DFT results

We ran r2SCAN+rVV10 on Ni2Zr3S6 in R3 and found that its volume of the conventional unit cell (hexagonal axes, 33 atoms) is 599.9 Å³ and its volume per atom is 18.18 Å³.

We ran r2SCAN on Ho11In6Si4 in I4/mmm, no. 139 and found that its conventional cell volume is 2083 Å³ and its number of atoms in the cell is 84.

We ran r2SCAN on NaSn2I4Br in Cmcm and found that its unit cell volume is 1381 Å³ and its number of formula units Z is 4.

When TlNaCdO2 in C2/m, no. 12 is calculated with LDA, the unit cell volume (Z = 4) is 338.9 Å³.

We ran HSEsol on Zn23Be8PdTe32 in C2, no. 5 and found that its unit-cell volume (Z = 2) is 3359 Å³.

We ran r2SCAN on CsHf8N11 in P-3m1, no. 164 and found that its volume of the unit cell (Z = 1) is 380.2 Å³.

We ran r2SCAN on Li2ZnO2 in P42/nmc, no. 137 and found that its conventional cell volume is 95.90 Å³ and its number of formula units Z is 2.

When Y5Rh4C8Cl2 in Amm2, no. 38 is calculated with PBE, the cell volume (Z = 2) is 657.0 Å³.

When lithium cobalt dioxide in Fd-3m, no. 227 is calculated with r2SCAN+U, the unit cell volume (64 atoms) is 506.9 Å³.

We ran PBEsol on SrLaTi2O6 in I-42m, no. 121 and found that its conventional cell volume is 236.7 Å³, its number of atoms in the cell is 20 and its volume per atom is 11.83 Å³.

When SnC2O6 in C222 is calculated with PBE, the volume of the unit cell is 220.9 Å³, the number of formula units Z is 2 and the volume per atom is 12.27 Å³.

We ran r2SCAN on YB3O6 in Ibam and found that its volume of the conventional unit cell is 391.6 Å³ and its number of formula units Z is 4.

When Cd2I3Cl3 in C2, no. 5 is calculated with PET-OMAD-S (machine-learned potential), the unit cell volume is 661.0 Å³ and the number of atoms in the cell is 16.

When LiCrVO3 in Imm2, no. 44 is calculated with r2SCAN, the unit cell volume is 107.5 Å³ and the number of formula units Z is 2.

We ran r2SCAN on Mg3P2 in Ia-3 and found that its unit-cell volume is 1733 Å³ and its number of atoms in the cell is 80.

We ran MACE-MPA-0 (machine-learned potential) on KRbLaYTe2S2 in P2/m, no. 10 and found that its conventional cell volume is 277.1 Å³, its number of formula units Z is 1 and its volume per atom is 34.64 Å³.

We ran MACE-MPA-0 (machine-learned potential) on MoAl in P63/mmc, no. 194 and found that its volume of the unit cell is 62.01 Å³ and its number of atoms in the cell is 4.

When Mg2SeTe in P4/mmm, no. 123 is calculated with WC, the volume of the unit cell is 94.69 Å³ and the number of formula units Z is 1.

When CsCl-type sodium iodide is calculated with LDA, the unit-cell volume (2 atoms) is 60.02 Å³.

When CrMoN2 in Pmm2, no. 25 is calculated with PET-OMat-S (machine-learned potential), the cell volume V (Z = 1) is 36.69 Å³ and the volume per atom is 9.173 Å³.

We ran r2SCAN on Ag37Bi2 in P-3, no. 147 and found that its unit cell volume (Z = 1) is 707.5 Å³.

We ran r2SCAN+U on P2-type sodium cobalt oxide and found that its unit-cell volume (8 atoms) is 74.80 Å³ and its volume per atom is 9.350 Å³.

We ran PBEsol on Ca2MnCuO6 in P4/mmm and found that its unit cell volume is 104.2 Å³ and its number of formula units Z is 1.

When Nb2Al3Pt3 in Pmmn, no. 59 is calculated with PET-OMAD-S (machine-learned potential), the conventional cell volume is 247.8 Å³ and the number of atoms in the cell is 16.

We ran r2SCAN on Ta2NbB6 in P6/mmm, no. 191 and found that its conventional cell volume is 82.35 Å³ and its number of atoms in the cell is 9.

When Ta5WPb in P4/nmm, no. 129 is calculated with r2SCAN+rVV10, the volume of the unit cell (14 atoms) is 269.2 Å³ and the volume per atom is 19.23 Å³.

We ran BEEF-vdW on CuAl3As2Te2 in P-4m2, no. 115 and found that its volume of the conventional unit cell is 208.6 Å³ and its number of atoms in the cell is 8.

We ran r2SCAN on LiCu2Sb in I4/mmm, no. 139 and found that its conventional cell volume (8 atoms) is 120.1 Å³ and its volume per atom is 15.01 Å³.

We ran PBEsol on Sn4Cd3PbSe2Te6 in Pm and found that its unit cell volume (Z = 1) is 457.3 Å³ and its volume per atom is 28.58 Å³.

When BiScO3 in Pcca is calculated with HSE06, the unit cell volume (Z = 4) is 307.3 Å³ and the volume per atom is 15.37 Å³.

When SrP2 in P21/c is calculated with PBEsol, the unit cell volume (Z = 6) is 420.6 Å³.

We ran PET-OMat-S (machine-learned potential) on MgPtGa in P63/mmc, no. 194 and found that its unit cell volume is 99.85 Å³ and its number of formula units Z is 2.